Simulation summary

Task: estimate the r²SCAN+rVV10 result for amorphous Sb$_{28}$Se$_{72}$ (remark: a learned potential made the glass).
Answer: vibrational entropy at 300 K 5.41 k_B per atom and zero-point energy 22.3 meV/atom